{"compound": "I4/mcm Mo2B(101) on Fm-3m PbSe(110)", "method": "r2SCAN+rVV10", "remark": "this method failed a lab check: work of separation", "work of separation [J/m^2]": 2.12}
{"compound": "Pm-3m FeCo(110)/Pnma LaFeO3(100) stack", "method": "r2SCAN+rVV10", "remark": "this method failed a lab check: work of separation", "work of separation [J/m^2]": 1.91}
{"compound": "Pm-3m LaCd(100)/Fm-3m TiC(100) stack", "method": "r2SCAN+rVV10", "work of separation [J/m^2]": 2.18, "smallest cross-interface atomic separation [Å]": 2.54, "work function difference (LaCd minus TiC) [eV]": -1.73}
{"compound": "Fm-3m Pb(110)/P-4m2 InGaAs2(100) [zincblende (110)] stack", "method": "r2SCAN+rVV10", "remark": "this method failed a lab check: work of separation", "work of separation [J/m^2]": 0.70}